Calculated properties

Calculations on Vac_As in In7AlAs8 in F-43m, cubic (16e site at (0.88, 0.88, 0.88), most favorable growth conditions for the defect) with r2SCAN+rVV10 with HSE06 band edges (remark: further charges may be stable) yield a formation energy in the +3 charge state with the Fermi level at the valence band maximum of 1.61 eV, a formation energy in the +2 charge state with the Fermi level at the valence band maximum of 1.76 eV, a formation energy in the +1 charge state with the Fermi level at the valence band maximum of 1.25 eV and a formation energy in the 0 charge state with the Fermi level at the valence band maximum of 1.95 eV. Calculations on Nb2VRu5B2 in P4/mbm, tetragonal with r2SCAN yield a plasma frequency ω_p of 2.84 eV, a r.m.s. Fermi speed of 4.26 ×10⁵ m/s, a product of resistivity and mean free path of 28.8 ×10⁻¹⁶ Ω m², a ħω_p,min of 1.39 eV, a plasma frequency along the direction where it is highest of 4.51 eV and a best-axis ρλ of 12.7 ×10⁻¹⁶ Ω m². Calculations on C8H5F6NO4S2 in Fdd2, orthorhombic with r2SCAN+rVV10 yield an E_hull of 326 meV per atom, an E_coh per atom of 4.64 eV per atom and a ρ of 1.97 g/cm³. With PBEsol, we obtain for a neutral Ag vacancy (next to 11 Ag and 1 Rh) in RhAg8 in I4/mmm (27-atom cell, Rh-rich) a formation enthalpy of 1.27 eV. Calculations on Ti7W5 in Cmmm with MGGAC yield a density of states within about 0.4 eV of the Fermi energy of 1.283 states/eV per atom. Calculations on yellow-phase rubidium tin iodide with r2SCAN+rVV10 yield an E_hull of 0.0 meV per atom, an E_coh per atom of 2.76 eV per atom, a ρ of 4.71 g/cm³ and an E_form (SOC) of -1.011 eV per atom. With r2SCAN, we obtain for MnRhIrAl in F-43m, cubic a N(E_F) with SOC of 0.45 per eV per atom and a cohesive energy including spin-orbit coupling of 5.41 eV per atom. Calculations on Mn4Co8Ga3As in R-3m, rhombohedral with r2SCAN yield a C11 of 362 GPa, a C12 of 130 GPa, a C13 of 99.5 GPa, a C33 of 397 GPa, a C44 of 88.7 GPa and a C14 of 38.9 GPa. With r2SCAN+U+rVV10, we obtain for CsCdMnCl6 in C2 a Mn–Cl nearest-neighbor distance of 2.31 Å, a Cd–Cl nearest-neighbor distance of 2.53 Å and a Cs–Cl nearest-neighbor distance of 3.40 Å. With r2SCAN, we obtain for Ga2B2NAs3 in Cm, monoclinic a cell volume per atom of 15.3 Å³/atom. Calculations on Pb3Sc4O12 in R3 with r2SCAN yield a ρ of 6.98 g/cm³ and an energy relative to the most stable decomposition products of 30 meV per atom. With PET-OMat-S (machine-learned potential), we obtain for MgGeS2 in R-3m, rhombohedral a Hill-averaged shear modulus G_H of 42.96 GPa, a Young's modulus (Voigt–Reuss–Hill average) of 106.0 GPa, a second-order elastic constant C11 of 120.2 GPa, a second-order elastic constant C12 of 35.62 GPa, a second-order elastic constant C13 of 42.62 GPa and a second-order elastic constant C33 of 116.0 GPa. Calculations on spinel CdGa2O4 in Fd-3m with r2SCAN yield a ΔE_f of -1.86 eV per atom. When CdGa2O4 (Fd-3m) is measured, the formation enthalpy is -1355 kJ/mol (298 K). With r2SCAN+U+rVV10, we obtain for CuRe2(NH3)4O8 in P-1, triclinic a calculated energy band gap of 2.40 eV. With r2SCAN+rVV10 shifted to the HSE06 gap, we obtain for C7H6Cl2O3S in P-1 a long-wavelength refractive index of 1.71, an optical permittivity ε_opt of 2.91, a refractive index at 589 nm of 1.73, a double refraction at long wavelengths of 0.086, a birefringence value (Δn) at λ = 589 nm of 0.092 and a V-number of 40. Calculations on Zn3InGaO6 in R3m, rhombohedral with r2SCAN yield a shear modulus of elasticity of 54.4 GPa, an elastic modulus of 147 GPa, a Poisson's ratio ν of 0.35, a ρ of 6.13 g/cm³, a bulk modulus under hydrostatic loading of 167 GPa and a Ranganathan–Ostoja-Starzewski anisotropy index of 0.15. With HSE06, we obtain for Nd2S3 in Pnma a lattice thermal conductivity along the most conductive direction at 300 K from the Boltzmann transport equation with HSE06 of 3.72 W/mK. Calculations on YNiAl6 in P4/mmm, tetragonal with r2SCAN yield a shear modulus of elasticity of 62.8 GPa, an elastic modulus of 154 GPa, a Poisson's ratio ν of 0.23, a ρ of 3.61 g/cm³, a bulk modulus under hydrostatic loading of 95.3 GPa and a Ranganathan–Ostoja-Starzewski anisotropy index of 0.14. Calculations on NaCrSnSe4 in Pm with r2SCAN + spin-orbit coupling yield a MAE density of 0.066 MJ/m³ and a magnetic anisotropy energy (MAE) of 0.072 meV per magnetic atom. With r2SCAN, we obtain for LaYMgIn in F-43m, cubic an average La Bader charge of 0.94 e, an average Y Bader charge of 1.28 e, an average Mg Bader charge of -0.18 e and an average In Bader charge of -2.05 e. With r2SCAN, we obtain for LaCu2O4 in C2/m, monoclinic a cell volume per atom of 13.3 Å³/atom. Calculations on TiCuAuIn in F-43m, cubic with r2SCAN yield a bare conduction-electron plasma energy E_p of 3.76 eV, an energy of the lowest-lying plasmon of 12.66 eV, a total solar absorptance of an opaque surface of 51 %, a visible light transmittance of a 10 nm film of 34 % and a mean imaginary part of the interband dielectric function from 800 to 2500 nm of 24. Calculations on CuNb2Sb3 in P-4m2, tetragonal with LDA (remark: without LO-TO splitting) yield a highest optical phonon frequency at Γ of 234 cm^-1. Calculations on SiSe2 in I-42d (at 300 K) with r2SCAN+rVV10 yield a lattice thermal conductivity along the a axis within a single 100 nm grain of 4.4 W/mK, a κ_L along b in a single 100 nm grain of 4.4 W/mK and a c-axis lattice thermal conductivity of a single 100 nm grain of 4.9 W/mK.